DFT results

At the DFT (r2SCAN) level, ordered KMg₀.₅Cd₃.₅ [No. 139] shows a formation energy of -0.1 eV per atom.

According to DFT-PBEsol, wurtzite SiC(101̄0) (slab thickness 10.7 Å, H-passivated) has a valence band maximum below the vacuum level of 5.0 eV.

At the DFT-PBEsol level, the thorium thallium antimonide Th₂TlSb [No. 166] shows an Allen–Dynes logarithmic average frequency of 8.4 meV and a λ × mean-squared phonon energy of 14 meV².

According to DFT (r2SCAN), CaGa₂Al₂ intermetallic [No. 139] has a density of 3.94 g/cm³, an energy relative to competing phases of -36 meV per atom, an energy of cohesion of 3.39 eV per atom and a N(EF) of 0.31 per eV per atom.